When Pb2Zn2SeTe3 (No. 156) is calculated with SevenNet-0+D3(BJ) (machine-learned potential), the enthalpy of formation is -0.34 eV atom⁻¹. We ran r2SCAN on RaTiO3 (No. 221) and found that its average Bader volume of Ra is 22.4 Å³, its average Bader volume of Ti is 7.2 Å³ and its average Bader volume of O is 12.3 Å³.